Calculated properties

Within r2SCAN meta-GGA, Al1 As1 Se1 Zn1 [R3m] is found to have a vibrational entropy (50 K) of 13.6 J/(mol K), a vibrational entropy (100 K) of 42.0 J/(mol K), a vibrational entropy (200 K) of 90.8 J/(mol K), a vibrational entropy (298 K) of 125.6 J/(mol K), a vibrational entropy (600 K) of 192.0 J/(mol K) and a vibrational entropy (1000 K) of 242.0 J/(mol K).
Within PBEsol+DMFT, In2 Mg6 Rh1 [P6̄2m] is found to have an electronic heat capacity coefficient γ of 7.848 mJ/(mol K²).
Eu4 La1 O5 [I4/mmm] was studied in r2SCAN meta-GGA, where its energy above hull equals 10 meV/atom, its cohesive energy equals 5.72 eV/atom, its states at Fermi level equals 0.30 per eV per atom, its unenhanced Sommerfeld coefficient equals 7.1 mJ/(mol K²) and its density equals 8.44 g/cm³.
C1 Fe1 Zr1 [P6̄2m] was studied in r2SCAN meta-GGA, where its energy above hull equals 423 meV/atom, its cohesive energy equals 6.23 eV/atom, its states at Fermi level equals 0.36 per eV per atom, its unenhanced Sommerfeld coefficient equals 2.52 mJ/(mol K²) and its density equals 7.62 g/cm³.
RbScInTe3 [P21/m] was studied in r2SCAN+rVV10, where its energy above hull equals 60 meV/atom, its cohesive energy equals 3.61 eV/atom, its states at Fermi level equals 0.34 per eV per atom, its unenhanced Sommerfeld coefficient equals 4.80 mJ/(mol K²), its density equals 5.00 g/cm³ and its formation energy with spin-orbit coupling equals -1.072 eV/atom.
Ba5 Bi1 I5 [C2/m] was studied in r2SCAN+rVV10, where its energy above hull equals 26 meV/atom, its cohesive energy equals 3.61 eV/atom, its states at Fermi level equals 0.43 per eV per atom, its unenhanced Sommerfeld coefficient equals 11.1 mJ/(mol K²), its density equals 5.03 g/cm³ and its formation energy with spin-orbit coupling equals -1.691 eV/atom.
As1 Ga1 O4 [C222₁] was studied in DFT (PBEsol), where its lowest optical phonon at the zone centre (negative if imaginary) equals 63.37 cm⁻¹, its mean linear thermal expansion coefficient at 300 K equals 17.44 10⁻⁶/K, its mean Grüneisen parameter at 300 K equals 0.431, its heat capacity at constant pressure at 300 K equals 108.66 J/(mol K) and its entropy at 298.15 K equals 126.84 J/(mol K). In experiments on As1 Ga1 O4 (P3121), the heat capacity is 118.26 J/(mol K) (298 K).
Within r2SCAN meta-GGA, KSbO3-type La₃Ir₃O₁₁ is found to have an energy above hull of 0.0 meV/atom, a cohesive energy of 5.99 eV/atom, a states at Fermi level of 0.24 per eV per atom, an unenhanced Sommerfeld coefficient of 9.5 mJ/(mol K²), a density of 9.06 g/cm³ and a formation energy with spin-orbit coupling of -2.232 eV/atom.
Within r2SCAN+rVV10, Co1 Pd3 Se8 [C2/m] is found to have an energy above hull of 4 meV/atom, a cohesive energy of 3.66 eV/atom, a states at Fermi level of 0.25 per eV per atom, an unenhanced Sommerfeld coefficient of 7.2 mJ/(mol K²) and a density of 7.20 g/cm³.
Se4 Tc1 V1 [Cm] was studied in r2SCAN+rVV10, where its energy above hull equals 57 meV/atom, its cohesive energy equals 4.40 eV/atom, its states at Fermi level equals 0.35 per eV per atom, its unenhanced Sommerfeld coefficient equals 4.92 mJ/(mol K²) and its density equals 6.34 g/cm³.
In1 Pt1 Sc1 Zn1 [F4̄3m] was studied in r2SCAN meta-GGA, where its energy above hull equals 71 meV/atom, its cohesive energy equals 4.11 eV/atom, its states at Fermi level equals 0.42 per eV per atom, its unenhanced Sommerfeld coefficient equals 3.92 mJ/(mol K²), its density equals 9.95 g/cm³ and its formation energy with spin-orbit coupling equals -0.706 eV/atom.
Within r2SCAN+U, Fe1 O7 Ru1 Sr3 [I4mm] is found to have an energy above hull of 40 meV/atom, a states at Fermi level of 0.09 per eV per atom, an unenhanced Sommerfeld coefficient of 2.4 mJ/(mol K²) and a density of 5.59 g/cm³.